Calculated properties

ScMgCo intermetallic [I4mm, #107]
functional: DFT (r2SCAN)
energy above hull: 115 meV/atom
cohesive energy: 3.57 eV/atom
states at Fermi level: 0.44 per eV per atom
unenhanced Sommerfeld coefficient: 3.12 mJ/(mol K²)
density: 3.94 g/cm³

Pt$_{3}$In$_{4}$ intermetallic [R-3m, #166]
functional: DFT (r2SCAN)
energy above hull: 62 meV/atom
cohesive energy: 4.36 eV/atom
states at Fermi level: 0.48 per eV per atom
unenhanced Sommerfeld coefficient: 7.84 mJ/(mol K²)
density: 11.75 g/cm³
formation energy with spin-orbit coupling: -0.528 eV/atom

CaMg5Sn6 [C2/m]
functional: DFT (r2SCAN)
energy above hull: 123 meV/atom
cohesive energy: 2.69 eV/atom
states at Fermi level: 0.26 per eV per atom
unenhanced Sommerfeld coefficient: 7.3 mJ/(mol K²)
density: 4.82 g/cm³
formation energy with spin-orbit coupling: -0.176 eV/atom

manganese indium nitride Mn$_{7}$InN$_{2}$ [P4/mmm, #123]
functional: DFT (r2SCAN)
energy above hull: 1 meV/atom
cohesive energy: 3.78 eV/atom
states at Fermi level: 0.53 per eV per atom
unenhanced Sommerfeld coefficient: 12.5 mJ/(mol K²)
density: 6.72 g/cm³

BaCa$_{2}$Ag$_{2}$ intermetallic [P2$_{1}$/m, #11]
functional: DFT (r2SCAN)
energy above hull: 51 meV/atom
cohesive energy: 2.59 eV/atom
states at Fermi level: 0.70 per eV per atom
unenhanced Sommerfeld coefficient: 8.30 mJ/(mol K²)
density: 4.24 g/cm³

lanthanum selenide LaSe$_{3}$ [Cmcm, #63]
functional: r²SCAN+rVV10
energy above hull: 85 meV/atom
cohesive energy: 4.53 eV/atom
states at Fermi level: 0.18 per eV per atom
unenhanced Sommerfeld coefficient: 1.68 mJ/(mol K²)
density: 6.14 g/cm³

strontium palladium arsenide Sr$_{2}$Pd$_{4}$As$_{3}$ [I-4m2, #119]
functional: DFT (r2SCAN)
energy above hull: 0.0 meV/atom
cohesive energy: 4.07 eV/atom
states at Fermi level: 0.37 per eV per atom
unenhanced Sommerfeld coefficient: 7.92 mJ/(mol K²)
density: 7.32 g/cm³

francium sodium ytterbium iodide Fr$_{2}$NaYbI$_{6}$ [Fm-3m, #225]
functional: r²SCAN+rVV10
energy above hull: 5 meV/atom
states at Fermi level: 0.69 per eV per atom
unenhanced Sommerfeld coefficient: 16.3 mJ/(mol K²)
density: 5.28 g/cm³
formation energy with spin-orbit coupling: -1.575 eV/atom

Ni7Pt5 [Pmmm]
functional: DFT (r2SCAN)
energy above hull: 36 meV/atom
cohesive energy: 5.16 eV/atom
states at Fermi level: 1.07 per eV per atom
unenhanced Sommerfeld coefficient: 30.4 mJ/(mol K²)
density: 15 g/cm³
formation energy with spin-orbit coupling: -0.075 eV/atom

TaNb4 [I4/m]
functional: DFT (r2SCAN)
energy above hull: 1 meV/atom
cohesive energy: 6.74 eV/atom
states at Fermi level: 1.35 per eV per atom
unenhanced Sommerfeld coefficient: 15.90 mJ/(mol K²)
density: 10.19 g/cm³
formation energy with spin-orbit coupling: -0.004 eV/atom
measured: Nb0.8Ta0.2 (alloy, Im-3m): Sommerfeld coefficient 7.25 mJ/(mol K²)

yttrium ruthenium silicide Y$_{5}$RuSi$_{2}$ [Pbam, #55]
functional: DFT (r2SCAN)
energy above hull: 32 meV/atom
cohesive energy: 5.14 eV/atom
states at Fermi level: 0.71 per eV per atom
unenhanced Sommerfeld coefficient: 13.44 mJ/(mol K²)
density: 5.07 g/cm³

Y2TaRu5B2 [P4/mbm]
functional: DFT (r2SCAN)
energy above hull: 0.0 meV/atom
cohesive energy: 6.55 eV/atom
states at Fermi level: 0.56 per eV per atom
unenhanced Sommerfeld coefficient: 13.3 mJ/(mol K²)
density: 10.2 g/cm³
formation energy with spin-orbit coupling: -0.541 eV/atom

La$_{3}$Rh$_{2}$CuIn$_{3}$ intermetallic [P-62m, #189]
functional: DFT (r2SCAN)
energy above hull: 0.0 meV/atom
cohesive energy: 4.46 eV/atom
states at Fermi level: 0.64 per eV per atom
unenhanced Sommerfeld coefficient: 13.50 mJ/(mol K²)
density: 8.22 g/cm³

Cs$_{8}$At$_{3}$Cl$_{4}$ [C2/m, #12]
functional: r²SCAN+rVV10
energy above hull: 98 meV/atom
states at Fermi level: 0.05 per eV per atom
unenhanced Sommerfeld coefficient: 2.0 mJ/(mol K²)
density: 3.74 g/cm³
formation energy with spin-orbit coupling: -1.753 eV/atom

strontium lanthanum rhodium arsenide SrLaRh$_{5}$As$_{2}$ [P4/mmm, #123]
functional: DFT (r2SCAN)
energy above hull: 33 meV/atom
cohesive energy: 5.04 eV/atom
states at Fermi level: 0.45 per eV per atom
unenhanced Sommerfeld coefficient: 9.54 mJ/(mol K²)
density: 8.89 g/cm³

BaRh2Zn [R3m]
functional: DFT (r2SCAN)
energy above hull: 33 meV/atom
cohesive energy: 3.92 eV/atom
states at Fermi level: 0.85 per eV per atom
unenhanced Sommerfeld coefficient: 8.00 mJ/(mol K²)
density: 7.29 g/cm³

silver magnesium telluride AgMgTe$_{2}$ [Amm2, #38]
functional: r²SCAN+rVV10
energy above hull: 107 meV/atom
cohesive energy: 2.95 eV/atom
states at Fermi level: 0.39 per eV per atom
unenhanced Sommerfeld coefficient: 3.68 mJ/(mol K²)
density: 6.10 g/cm³
formation energy with spin-orbit coupling: -0.449 eV/atom

Sc2Si [P-62m]
functional: DFT (r2SCAN)
energy above hull: 34 meV/atom
cohesive energy: 4.93 eV/atom
states at Fermi level: 0.50 per eV per atom
unenhanced Sommerfeld coefficient: 3.51 mJ/(mol K²)
density: 3.21 g/cm³

nickel iodide NiI$_{3}$ [C2/m, #12]
functional: r²SCAN+U+rVV10
energy above hull: 113 meV/atom
states at Fermi level: 0.30 per eV per atom
unenhanced Sommerfeld coefficient: 2.88 mJ/(mol K²)
density: 5.75 g/cm³
formation energy with spin-orbit coupling: -0.100 eV/atom

Au$_{4}$InBi intermetallic [F-43m, #216]
functional: DFT (r2SCAN)
energy above hull: 88 meV/atom
cohesive energy: 3.08 eV/atom
states at Fermi level: 0.32 per eV per atom
unenhanced Sommerfeld coefficient: 4.62 mJ/(mol K²)
density: 14.7 g/cm³

Zr$_{3}$Cu$_{2}$Zn intermetallic [Fd-3m, #227]
functional: DFT (r2SCAN)
energy above hull: 57 meV/atom
cohesive energy: 4.55 eV/atom
states at Fermi level: 1.02 per eV per atom
unenhanced Sommerfeld coefficient: 14.40 mJ/(mol K²)
density: 7.43 g/cm³

CrMn$_{2}$ intermetallic [P-3m1, #164]
functional: DFT (r2SCAN)
energy above hull: 29 meV/atom
cohesive energy: 3.29 eV/atom
states at Fermi level: 0.68 per eV per atom
unenhanced Sommerfeld coefficient: 4.80 mJ/(mol K²)
density: 6.16 g/cm³

GdNiBC [P4/nmm, #129]
functional: DFT (r2SCAN)
energy above hull: 0.0 meV/atom
cohesive energy: 6.16 eV/atom
states at Fermi level: 0.19 per eV per atom
unenhanced Sommerfeld coefficient: 1.76 mJ/(mol K²)
density: 8.05 g/cm³

strontium iridium tin phosphide SrIr$_{4}$SnP$_{2}$ [P4/mmm, #123]
functional: DFT (r2SCAN)
energy above hull: 60 meV/atom
cohesive energy: 5.69 eV/atom
states at Fermi level: 0.32 per eV per atom
unenhanced Sommerfeld coefficient: 6.00 mJ/(mol K²)
density: 11.64 g/cm³
formation energy with spin-orbit coupling: -0.623 eV/atom

Sc$_{8}$CAs$_{3}$Se$_{3}$ [R-3m, #166]
functional: DFT (r2SCAN)
energy above hull: 59 meV/atom
cohesive energy: 5.21 eV/atom
states at Fermi level: 0.66 per eV per atom
unenhanced Sommerfeld coefficient: 23.2 mJ/(mol K²)
density: 4.42 g/cm³

yttrium titanium rhodium germanide Y$_{2}$TiRh$_{4}$Ge$_{3}$ [P-4m2, #115]
functional: DFT (r2SCAN)
energy above hull: 21 meV/atom
cohesive energy: 5.58 eV/atom
states at Fermi level: 0.50 per eV per atom
unenhanced Sommerfeld coefficient: 11.9 mJ/(mol K²)
density: 8.05 g/cm³

ScHf$_{2}$Zr$_{8}$ intermetallic [P-1, #2]
functional: DFT (r2SCAN)
energy above hull: 117 meV/atom
cohesive energy: 5.57 eV/atom
states at Fermi level: 1.11 per eV per atom
unenhanced Sommerfeld coefficient: 28.8 mJ/(mol K²)
density: 7.31 g/cm³
formation energy with spin-orbit coupling: 0.091 eV/atom

ZrTaSi$_{2}$As$_{2}$ [P4mm, #99]
functional: DFT (r2SCAN)
energy above hull: 31 meV/atom
cohesive energy: 5.47 eV/atom
states at Fermi level: 0.25 per eV per atom
unenhanced Sommerfeld coefficient: 3.48 mJ/(mol K²)
density: 7.76 g/cm³
formation energy with spin-orbit coupling: -0.685 eV/atom

LaMg$_{2}$Pd$_{2}$ intermetallic [I4/mmm, #139]
functional: DFT (r2SCAN)
energy above hull: 19 meV/atom
cohesive energy: 3.77 eV/atom
states at Fermi level: 0.45 per eV per atom
unenhanced Sommerfeld coefficient: 5.25 mJ/(mol K²)
density: 6.19 g/cm³

SrNi$_{4}$Bi$_{12}$ intermetallic [Im-3, #204]
functional: r²SCAN+rVV10
energy above hull: 10 meV/atom
cohesive energy: 3.19 eV/atom
states at Fermi level: 0.52 per eV per atom
unenhanced Sommerfeld coefficient: 20.9 mJ/(mol K²)
density: 10.52 g/cm³
formation energy with spin-orbit coupling: -0.078 eV/atom

Sc$_{5}$Co$_{4}$Ir intermetallic [P4/mmm, #123]
functional: DFT (r2SCAN)
energy above hull: 15 meV/atom
cohesive energy: 5.08 eV/atom
states at Fermi level: 0.25 per eV per atom
unenhanced Sommerfeld coefficient: 5.9 mJ/(mol K²)
density: 6.91 g/cm³
formation energy with spin-orbit coupling: -0.464 eV/atom

La$_{6}$FeIn$_{2}$ intermetallic [P-62m, #189]
functional: DFT (r2SCAN)
energy above hull: 72 meV/atom
cohesive energy: 3.95 eV/atom
states at Fermi level: 0.62 per eV per atom
unenhanced Sommerfeld coefficient: 13.05 mJ/(mol K²)
density: 6.46 g/cm³